TiPd2Pt5 (space group Pbam) by r2SCAN -> states at the Fermi level per eV per atom of its element (Ti 3d) 0.29, states at the Fermi level per eV per atom of its element (Pd 4d) 0.86, states at the Fermi level per eV per atom of its element (Pt 5d) 0.80
Au5CuY6 (space group Cmmm) by r2SCAN -> nearest neighbours (Y–Au) 3.01 Å, nearest neighbours (Y–Cu) 3.07 Å
Ge2P2Se6 (space group Pc) by r²SCAN+rVV10 -> electron mass (at 15° from the normal to the bc plane) 0.44 m_e, electron mass (along b) 0.57 m_e, electron mass (at 15° from c) 1.7 m_e
silver diphosphide (AgP2) (space group P21/c), p-type transport by r²SCAN+SOC (remark: The undoped crystal's own electrons and holes change the coefficient by 10 μV/K or more up to 10¹⁸ per cm³ at 900 K, and the second set's often at heavier doping and lower temperature too. Those values hang on the gap, and on giving electrons and holes the same relaxation time. r2SCAN usually makes a gap too narrow. HSE06 gives these bands a gap of 1.23 eV) -> highest power factor over relaxation time (with a coefficient of at least 100 microvolt per K, 300 K) 3.5 ×10¹⁰ W/(m K² s), highest power factor over relaxation time (with a coefficient of at least 100 microvolt per K, 600 K) 29 ×10¹⁰ W/(m K² s)
Cu2ZrTeSe2 (space group C2/m), electrons by HSE06+SOC -> Seebeck coefficient at 600 K (doping 1e+18 per cm³) -484 μV/K, Seebeck coefficient at 600 K (doping 1e+19 per cm³) -373 μV/K, Seebeck coefficient at 600 K (doping 1e+20 per cm³) -188 μV/K, Seebeck coefficient at 600 K (doping 1e+21 per cm³) -35 μV/K
C20H28CoNa2O26 (110) (space group P-1), outermost layer HO3, subsurface CH5O, from the bulk band edges by HSE06 -> surface electron affinity 3.83 eV
Al7CaCuLa (space group P4mm) by r2SCAN -> resistivity times mean free path along worst axis 69.2 ×10⁻¹⁶ Ω m²
O3PdSr (space group C2/m) by MACE-MPA-0 (machine-learned potential) -> volume 14.1 Å³ per atom
Y3RuSn3Ge2 (space group P-62m) by r²SCAN+SOC -> density of states within about 0.2 eV of the Fermi level 0.510 states/eV per atom
Na2Rb2SeTe (space group P4mm) by PBEsol -> static dielectric constant 8.8
pyrite-type rhenium dinitride by r2SCAN -> volume 9.9 Å³ per atom
Ag2SiTe4Zn (space group I-4) by MGGAC -> theoretical band gap 1.78 eV